DFT results

Q: What does MACE-MPA-0 (machine-learned potential) give for Ti4WRu3 [P4/mmm]?
A: The formation energy per atom is -0.6 eV atom⁻¹.

Q: What does r2SCAN meta-GGA give for tetragonal FeIr4Zn2Ge [P4/mmm]?
A: The interband ε2 at 3 eV is 20 and the interband ε2 at 5 eV is 7.7.

Q: What does r2SCAN meta-GGA give for cubic Li3Hg [Pm-3m]?
A: The lowest principal plasma energy is 6.72 eV, the Ep,mid/Ep,max of the three principal plasma energies is 1, the solar absorptance of a flat surface is 11 %, the luminous transmittance in daylight (10 nm film) is 46 %, the Q_LSP (−ε′/ε″) at 633 nm is 4.15 and the reflectivity R(λ = 633 nm) is 90 %.

Q: What does r2SCAN+rVV10 give for orthorhombic SrIn4S7 [Pmmn]?
A: The Vzz(Sr) is -5.67 ×10²¹ V/m², the quadrupole asymmetry parameter for strontium is 0.30, the unsigned quadrupole coupling constant (QCC) of Sr is 41.8 MHz and the highest zero-field quadrupole resonance frequency of the Sr nuclei is 6.92 MHz.

Q: What does HSE06 hybrid DFT give for tetragonal LiGaO2 (lithium gallium oxide) [I-42d]?
A: The computed bandgap is 5.1 eV.
As measured, LiGaO2 (orthorhombic, Pna21) has a band gap of 5.6 eV.

Task: estimate the r2SCAN+rVV10 result for V3As2Se3 [P21/m].
Answer: average volume per atom 19 Å³/atom

Q: What does r2SCAN+rVV10 give for monoclinic Rb2Te5 [C2/m] (absolute temperature 300 K)?
A: The phonon frequency at which cumulative κ_lat reaches 50% of the total is 28 cm-1 and the phonon frequency at which cumulative κ_lat reaches 90% of the total is 87 cm-1.

Task: estimate the r2SCAN+U result for triclinic AgCuNiF6 [P-1].
Answer: Vzz(Cu) 25.0 ×10²¹ V/m², quadrupole asymmetry parameter for copper 0.20, unsigned quadrupole coupling constant (QCC) of Cu 133 MHz, highest zero-field quadrupole resonance frequency of the Cu nuclei 66.8 MHz, Vzz(Ni) 0.98 ×10²¹ V/m² and quadrupole asymmetry parameter for nickel 0.60

Task: estimate the r2SCAN with HSE06 band edges result for Si vacancy in orthorhombic ZnSiN2 [Pna21] (in the growth that favours it most) (remark: further charges may be stable).
Answer: formation energy for EF in the middle of the band gap 7.72 eV

Task: estimate the r2SCAN meta-GGA result for tetragonal YSc2AgC [P4/mmm].
Answer: average partial charge on yttrium by Bader partitioning 1.64 e, average partial charge on scandium by Bader partitioning 1.53 e, average partial charge on silver by Bader partitioning -2.30 e and average partial charge on carbon by Bader partitioning -2.39 e

Task: estimate the r2SCAN + SOC result for holes in CuCd2InS4 [I-42m] (remark: The undoped crystal's own electrons and holes change the coefficient by 10 μV/K or more up to 10¹⁸ per cm³ at 600 K and up to 10¹⁹ at 900 K, and the second set's often at heavier doping and lower temperature too. Those values, of which some even have their sign reversed, hang on the gap, and on giving electrons and holes the same relaxation time. r2SCAN usually makes a gap too narrow. HSE06 gives these bands a gap of 1.47 eV).
Answer: 900 K Seebeck coefficient when doped to 1e+18 carriers per cubic centimeter -224 μV/K, 900 K Seebeck coefficient when doped to 1e+19 carriers per cubic centimeter 365 μV/K, 900 K Seebeck coefficient when doped to 1e+20 carriers per cubic centimeter 385 μV/K and 900 K Seebeck coefficient when doped to 1e+21 carriers per cubic centimeter 198 μV/K

Q: What does r2SCAN+rVV10 give for monoclinic CrVSe4 [P2/m]?
A: The d_interlayer (bulk) is 6.34 Å and the shortest interlayer contact is 3.78 Å.

Task: estimate the r2SCAN + SOC result for valence-band holes in cubic ZnIr2S4 [Fd-3m] (remark: The undoped crystal's own electrons and holes change the coefficient by 10 μV/K or more up to 10¹⁸ per cm³ at 900 K, and the second set's often at heavier doping and lower temperature too. Those values hang on the gap, and on giving electrons and holes the same relaxation time. r2SCAN usually makes a gap too narrow. HSE06 gives these bands a gap of 2.13 eV).
Answer: maximum power factor divided by relaxation time at 300 K 35 ×10¹⁰ W/(m K² s), maximum power factor divided by relaxation time at 600 K 61 ×10¹⁰ W/(m K² s) and maximum power factor divided by relaxation time at 900 K 77 ×10¹⁰ W/(m K² s)

Task: estimate the r2SCAN meta-GGA result for orthorhombic MnRuAs [Pnma].
Answer: maximum integrated spin magnetization within an atomic sphere 3.96 Bohr magnetons and altermagnetic stabilisation energy, min E_other − min EAM -62 meV per magnetic atom

Task: estimate the DFT (PBEsol) result for rhombohedral BaLa2SnO6 [R3].
Answer: average volume per atom 17 Å³/atom

Task: estimate the r2SCAN with HSE06 band edges result for S vacancy in KCu4AsS4 [P21] (site 2a at 0.34 0.44 0.95, in the growth that favours it most) (remark: further charges may be stable).
Answer: formation energy for EF in the middle of the band gap 1.30 eV

Task: estimate the HSE06 hybrid DFT result for cubic TaMo2 [Fd-3m] (using the TaCr2 cell parameters).
Answer: computed bandgap 0.0 eV

Task: estimate the r2SCAN meta-GGA result for La2MgNi4Ga3 [P-4m2].
Answer: elastic modulus c11 130 GPa, elastic modulus c12 68.9 GPa, elastic modulus c13 85.8 GPa, elastic modulus c33 113 GPa and elastic modulus c66 7.7 GPa

Q: What does rVV10 give for Ti2Mo2SSe7 [P3m1]?
A: The second-order elastic constant C33 is 51.34 GPa, the second-order elastic constant C44 is 7.96 GPa and the Poisson's ratio from the Hill-averaged bulk and shear moduli is 0.292.

Task: estimate the HSE06 hybrid DFT result for triclinic Zn2P2S6 (zinc phosphorus trisulfide) [P-1].
Answer: computed Eg (direct) 3.93 eV and computed Eg^SOC 3.77 eV
Experimentally, Zn2P2S6 (C2/m) has an optical gap of 3.4 eV.

Q: What does r2SCAN meta-GGA give for rhombohedral Nb2V3Al [R-3m]?
A: The density of electronic states g(E) within roughly 0.2 eV on either side of the Fermi level is 1.000 states/eV per atom.

Q: What does r2SCAN meta-GGA give for tetragonal Y2GaAlC [P4/mmm]?
A: The interband ε2 averaged over 800–2500 nm is 25.

Task: estimate the WC result for tetragonal KRb3Li4Te4 [I4mm] (biaxially strained by -1.5% in the (001) plane, cell otherwise fixed).
Answer: computed bandgap 2.4 eV

Task: estimate the r2SCAN+rVV10 result for monoclinic C11H20Cl2GeN2 [Cc].
Answer: conduction-band effective mass at 3° from the c axis 4.4 m_e, electron mass in a direction 3° away from the perpendicular to the b–c plane 5.3 m_e and b-axis electron effective mass 7.8 m_e